Calculated properties

Crystal & Symmetry & System & Method & Result \\
\hline
Zn$_{2}$Rh$_{2}$LaB & P4/mmm, tetragonal & - & AM05 & electronic density of states near the Fermi level (within about 0.2 eV) 0.333 states/eV per atom \\
Zn$_{2}$Ge & Fm-3m, cubic & - & DFT (PBEsol) & electronic density of states near the Fermi level (within about 0.2 eV) 0.209 states/eV per atom; Fermi velocity averaged over the Fermi surface 10.32 10⁵ m/s \\
InLaMgSr & F-43m, cubic & (110) surface plane, thickness t = 14.0 Å & r2SCAN+rVV10 & electronic density of states near the Fermi level (within about 0.2 eV) 0.599 states/eV per atom \\
In$_{4}$CuNi & - & film, in (101) orientation,, around 7 Å thick, {111} surface in the parent cubic setting, substitutional Sn on the outermost In sites & HISS & electronic density of states near the Fermi level (within about 0.2 eV) 0.367 states/eV per atom \\
CuTi$_{2}$Ge & P4/mmm, tetragonal & (001)-plane biaxial strain: +1% & optB88-vdW & electronic density of states near the Fermi level (within about 0.2 eV) 1.007 states/eV per atom; Fermi velocity averaged over the Fermi surface 2.403 10⁵ m/s; E$_{strained}$ − E$_{unstrained}$ 0.926 meV per atom; average in-plane normal stress (+ tensile, − compressive) 1.038 GPa \\
Ni$_{4}$CoY$_{2}$Si$_{3}$ & P-4m2, tetragonal & - & DFT-LDA & electronic density of states near the Fermi level (within about 0.2 eV) 0.862 states/eV per atom; spin polarization near E$_{F}$ -21.11 %; largest on-site spin moment 1.344 μB \\
Fe2Co4Si3Ge & Pmm2 & -1% uniaxial strain along [001] & DFT (PBEsol) & electronic density of states near the Fermi level (within about 0.2 eV) 0.760 states/eV per atom; spin polarization near E$_{F}$ -28.31 %; largest on-site spin moment 1.963 μB; E$_{strained}$ − E$_{unstrained}$ 1.234 meV per atom; uniaxial stress (tension positive) -2.974 GPa \\
NiPtPdMn & Pmmm, orthorhombic & - & AM05 & electronic density of states near the Fermi level (within about 0.2 eV) 0.985 states/eV per atom; Fermi velocity averaged over the Fermi surface 3.021 10⁵ m/s; spin polarization near E$_{F}$ 9.24 %; largest on-site spin moment 3.462 μB \\